| Crystal | Symmetry | System | Functional | Result |
|---|---|---|---|---|
| monoclinic PtAg2I5 | Cm | - | r2SCAN+rVV10 | Fermi-level DOS including spin-orbit effects 0.14 per eV per atom |
| tetragonal GaRu2Sc | P4/mmm | - | DFT (r2SCAN) | average volume per atom 15 A^3/atom |
| monoclinic GaNi2Se2S | Cc | T = 300 K | DFT (r2SCAN) | a-axis lattice thermal conductivity 5.2 W/m·K; phonon thermal conductivity along b 4.5 W/m·K; κ_ph ∥ c 5.4 W/m·K |
| Ra2LuSbO6 | Fm-3m | - | DFT (r2SCAN) | electron effective mass m* 0.34 mₑ |
| tetragonal ordered Ca0.25Sr0.75S | P4/mmm | biaxially strained by +3% in the (100) plane | DFT (r2SCAN) | ε_s 13 |
| monoclinic CuCoZr2 | P21/m | - | DFT (r2SCAN) | average Bader charge of Zr 1.38 e; average Bader charge of Co -1.51 e; average Bader charge of Cu -1.24 e |
| tetragonal PtPd4Fe4 | I4/mmm | - | DFT (r2SCAN) | Im ε_inter at ħω = 3 eV 14; Im ε_inter at ħω = 5 eV 5.5 |
| cubic GaRhLi2 | F-43m | - | DFT (r2SCAN) | lightness in the CIE L*a*b* color space 84; CIE 1976 a* coordinate 0.00; b* value 5; metric chroma C*_ab 5 |